First-principles data

Within DFT (r2SCAN), HfFeIrAl in F-43m is found to have an electron Frohlich coupling of 0.168, an electron polaron binding of 5.6 meV, a hole Frohlich coupling of 0.124, a hole polaron binding of 4.1 meV and a hole polaron mass of 0.33 m_e.
Within r2SCAN+rVV10 shifted to the HSE06 gap, LiTl₂AsBr₆ in R-3 is found to have an onset of direct absorption at 1 per μm of 3.54 eV, a theoretical onset above band gap of 0.32 eV, an onset of direct absorption at 10 per μm of 3.57 eV, a direct absorption at 589 nm of 0.00 per μm and an efficiency of an ideal solar cell 0.5 μm thick by direct absorption of 1.0 %.
Within r2SCAN with spin–orbit coupling, Ca₃GeN₃ in R-3 (remark: The undoped crystal's own electrons and holes change the coefficient by 10 μV/K or more up to 10¹⁸ per cm³ at 600 K and up to 10¹⁹ at 900 K, and the second set's often at heavier doping and lower temperature too. Those values, of which some even have their sign reversed, hang on the gap, and on giving electrons and holes the same relaxation time. r2SCAN usually makes a gap too narrow. HSE06 gives these bands a gap of 1.26 eV) is found to have a undoped conductivity over relaxation time (600 K) of 0.0037 ×10¹⁸ per Ω m s and a undoped conductivity over relaxation time (900 K) of 0.081 ×10¹⁸ per Ω m s.
PdCrSbO₆ in P4₂nm was studied in r2SCAN+U, where its energy above hull equals 7 meV/atom, its density equals 6.47 g/cm³ and its formation energy with spin-orbit coupling equals -1.504 eV/atom.
C₁₀H₁₂O₃ in P2₁ was studied in r2SCAN+rVV10, where its nearest neighbours (H–O) equals 0.98 Å, its nearest neighbours (C–H) equals 1.08 Å, its nearest neighbours (C–O) equals 1.22 Å and its nearest neighbours (C–C) equals 1.39 Å.
a (110)-oriented CsBr₂ surface in I4/mmm (13.8 Å film) was studied in hybrid DFT (HSE06), where its surface ionization energy equals 6.28 eV.
Ba₄CuAuSb₂ in P4/mmm (on the lattice of Ba4CuAuAs2) was studied in rSCAN, where its hole mass (harmonic mean over directions) equals 0.132 m_e.
a (100)-oriented La₂MgO₄ surface in Cmce was studied in DFT (r2SCAN), where its surface energy equals 1.06 J/m².
Within DFT (r2SCAN), silver yttrium molybdate in P-1 is found to have a shear modulus of 34.3 GPa, a Young's modulus of 88.9 GPa, a Poisson ratio of 0.30, a density of 5.45 g/cm³, a hydrostatic bulk modulus of 58.1 GPa and a universal anisotropy index of 2.7.
Within PET-MAD-S 1.6 (machine-learned potential), InGaAl₂P₂Sb₂ in Pm is found to have a shear modulus (Hill average) of 31.59 GPa, a Young's modulus (Hill average) of 80.46 GPa, a highest zone-centre vibration of the computed cell of 422.9 cm⁻¹, an energy of mixing from GaAlPSb and InAlPSb in the Pmc21 structure of 11.34 meV/atom, a Poisson's ratio (Hill average) of 0.274 and a Vickers hardness (empirical estimate) of 4.770 GPa.
A neutral As-site vacancy (VAs) in CdSb-type zinc monoarsenide (As-rich) was studied in DFT (r2SCAN), where its unrelaxed formation energy equals 3.16 eV.
CaHo₂ZrN₄ in I-4m2 was studied in DFT (r2SCAN), where its volume equals 13.7 Å³ per atom.